First-principles data

DFT-r2SCAN predicts that Ag4AuGa4 [I4/mmm] has a cell volume of 306.9 Å³ and a number of atoms in the cell of 18. revPBE+D3 predicts that defect chalcopyrite mercury gallium selenide [I-4] has a cell volume (Z = 2) of 350.1 Å³ and a volume per atom of 25.01 Å³. PET-OMat-S+D3(BJ) (machine-learned potential) gives HgHI [P1] a cell volume of 177.9 Å³ and a number of atoms in the cell of 6. r2SCAN+rVV10 predicts that BaSrMnTe3 [Cmcm] has a cell volume (Z = 4) of 853.4 Å³. r2SCAN+rVV10 gives rhombohedral graphite (C) [R-3m] a cell volume (hexagonal axes, 6 atoms) of 52.43 Å³. mBEEF gives NaSnCl3 [R3c] a cell volume (hexagonal axes, Z = 6) of 906.6 Å³ and a volume per atom of 30.22 Å³. DFT-HSE06 gives boron sulfide-I a cell volume of 998.4 Å³, a number of formula units Z of 8 and a volume per atom of 24.96 Å³. DFT-r2SCAN predicts that K4ThO4 [P-1] has a cell volume (18 atoms) of 407.9 Å³. DFT-PBEsol gives zinc-blende ZnTe a cell volume (Z = 4) of 223.0 Å³. r2SCAN+rVV10 gives Hf2TiGeO8 [I-4] a cell volume of 248.9 Å³, a number of atoms in the cell of 24 and a volume per atom of 10.37 Å³. PET-OMAD-S (machine-learned potential) gives stannite-type copper zinc germanium selenide a cell volume of 342.0 Å³, a number of formula units Z of 2 and a volume per atom of 21.38 Å³. WC gives spinel cadmium indate [Fd-3m] a cell volume of 793.1 Å³ and a number of formula units Z of 8. optB88-vdW predicts that Ag2In [P6_3/mmc] has a cell volume (6 atoms) of 119.1 Å³. DFT-PBE gives BeMnSiO4 [I-4] a cell volume (14 atoms) of 153.2 Å³. DFT-r2SCAN predicts that VSn3S5Se3 [Cm] has a cell volume of 577.4 Å³, a number of formula units Z of 2 and a volume per atom of 24.06 Å³. DFT-r2SCAN predicts that AgAuCu4I4Br4 [Imm2] has a cell volume of 828.2 Å³ and a number of atoms in the cell of 28. DFT-r2SCAN predicts that Tl3PuF7 [Cm] has a cell volume (22 atoms) of 444.2 Å³. r2SCAN+rVV10 gives RbAsS3 [P2_1] a cell volume of 274.0 Å³ and a number of atoms in the cell of 10. DFT-PBEsol gives Ag2LuGaSe4 [I-4] a cell volume of 419.9 Å³ and a number of atoms in the cell of 16. DFT-r2SCAN predicts that MgNiZnSn [F-43m] has a cell volume of 257.6 Å³ and a number of atoms in the cell of 16. DFT-r2SCAN gives Ag2SiSe2S [Cmc2_1] a cell volume of 558.9 Å³, a number of formula units Z of 4 and a volume per atom of 23.29 Å³. SevenNet-l3i5 (machine-learned potential) predicts that iron(II) oxide [Fm-3m] has a cell volume (Z = 4) of 81.84 Å³. DFT-r2SCAN predicts that BaPb3 [R-3m] has a cell volume (hexagonal axes, Z = 9) of 1235 Å³. r2SCAN+rVV10 predicts that ordered WTe0.5Se0.5S [Pm] has a cell volume of 126.2 Å³ and a number of atoms in the cell of 6. OFR2 predicts that Tl3PS4 [Pnma] has a cell volume (Z = 4) of 847.7 Å³. DFT-PBEsol gives In2GaN3 [P-3m1] a cell volume of 69.08 Å³ and a number of formula units Z of 1. DFT-r2SCAN gives delafossite CuFeO2 [R-3m] a cell volume (hexagonal axes, 12 atoms) of 135.8 Å³. SevenNet-l3i5 (machine-learned potential) predicts that Ba2CaB2O6 [C2/m] has a cell volume (Z = 2) of 316.5 Å³ and a volume per atom of 14.39 Å³. DFT-r2SCAN predicts that Ta10NbV [C2/m] has a cell volume of 424.3 Å³, a number of formula units Z of 2 and a volume per atom of 17.68 Å³. PBE+U predicts that Sr2FeF6 [Cmce] has a cell volume (Z = 4) of 572.0 Å³. HISS predicts that MgScCuZn [F-43m] has a cell volume of 273.6 Å³ and a number of formula units Z of 4. PET-OMat-S (machine-learned potential) predicts that Ir4PtNi2Al [R-3m] has a cell volume (hexagonal axes) of 328.7 Å³ and a number of atoms in the cell of 24.